Calculated properties

HSE06 gives the V_Mo defect in 2H-MoS2 (remark: v_Mo(-3) may not be converged; shallow levels aren't counted) a lowest stable q of -3 e.
HSE06 gives Li on Zn's site next to S on O's site in wurtzite ZnO [P63mc] (remark: shallow levels aren't counted) a lowest stable q of -1 e.